1. MnRh2 in Pnma: DFT (r2SCAN) energy above the convex hull 18 meV/atom, E_coh per atom 4.98 eV per atom, density of states at the Fermi energy 0.98 per eV per atom, unrenormalised electronic heat capacity coefficient 6.93 mJ/(mol K²), D_calc 10.53 g/cm3